1. Ta5NbRu2 (I4/mmm): GGA-PBEsol volume of the conventional unit cell 263.9 Å³, number of formula units Z 2